Formula, Symmetry, System, Theory, Remark, Result
Hf3Co8Zn, R3m, -, DFT (r2SCAN), -, average net Bader charge per Hf atom 1.49 e; average net Bader charge per Co atom -0.56 e; average net Bader charge per Zn atom 0.03 e
chekhovichite (Bi2Te2O5(TeO3)2), -, "iron on the tellurium site, lattice site 4e (0.04, 0.16, 0.25), growth environment where the defect forms most readily", r²SCAN with HSE06 band edges, further charges may be stable, "E_f(q = -2, EF = E_VBM) 6.03 eV; E_f(q = -3, EF = E_VBM) 10.66 eV; E_f(q = -4, EF = E_VBM) 14.89 eV"
Na2LiFeH6, P-3m1, 120° spin-spiral state, DFT (PBEsol), -, net magnetization 0.00 μB/atom
Ba6BiSe2At3, C2/m, -, r²SCAN+rVV10, -, barium 5d density of states at the Fermi energy per eV per barium atom 0.76; bismuth 6s density of states at the Fermi energy per eV per bismuth atom 0.010; bismuth 6p density of states at the Fermi energy per eV per bismuth atom 0.057; selenium 4p density of states at the Fermi energy per eV per selenium atom 0.026; astatine 6p density of states at the Fermi energy per eV per astatine atom 0.037
hexagonal Dy(0001) deposited on cubic ZrN(100), -, -, r²SCAN+rVV10, -, W_sep 2.31 J m⁻²; shortest interatomic distance across the interface 2.44 Å; ΔΦ (Dy relative to ZrN) 1.07 eV
beta-PbO2, -, T = 300 K, DFT (r2SCAN), -, κL 13 W/m·K; κL (isotopically pure) 13 W/m·K; phonon thermal conductivity for a grain size of 100 nm 9.1 W/m·K; lattice thermal diffusivity 5.5 mm²/s; volumetric heat capacity at constant volume 2.40 MJ/(m³ K); anharmonic phonon line width in % of frequency (heat-capacity-weighted average) 1.9
LiLa2VO6, P-1, -, DFT (r2SCAN), -, elastic constant C45 7.1 GPa; elastic constant C46 -2.9 GPa; elastic constant C56 2.0 GPa
WMoCr14, P4/mmm, -, DFT (r2SCAN), -, μ_0M_s 0.006 T; spin polarization of the density of states at the Fermi level 5 %
In4AsP3, P-43m, -, DFT (r2SCAN), -, atomic volume 26.4 Å^3/atom
Mg7CdO8, Cmmm, -, DFT (r2SCAN), without LO-TO splitting, highest Γ-point phonon frequency 645 cm⁻¹
K4MgCl6, R-3c, -, r²SCAN+rVV10 shifted to the HSE06 gap, -, refractive index n (λ → ∞) 1.60; electronic dielectric constant 2.56; refractive index n (λ = 589 nm) 1.62; optical birefringence (λ → ∞) 0.006; birefringence at a wavelength of 589 nm 0.006; Abbe no. 52
MgFeScO4, R3m, -, r²SCAN+U, -, incompressibility 168 GPa